First-principles data

orthorhombic P1 S4 Tl3 in Pnma | r2SCAN+D4 | calculated lowest direct bandgap: 2.33 eV; vs observed: band gap = 2.2 eV (from P K emission and absorption edges, error 0.3 eV, X-ray emission and absorption)
Rb2SrCuCl5 in Cmc21 | r2SCAN+rVV10 | distance to the convex hull: 39 meV per atom | cohesive energy: 3.70 eV/atom | ρ: 3.23 g/cm³
La2Pt4Zn3Al in P-4m2 | r²SCAN | maximum ρλ over the transport axes: 23.2 ×10⁻¹⁶ Ω m²
rhombohedral Cl8 Cs1 Ga2 Rb1 in R-3 | r2SCAN+rVV10 | shortest Ga–Cl bond length: 2.18 Å | shortest Rb–Cl bond length: 3.31 Å | shortest Cs–Cl bond length: 3.53 Å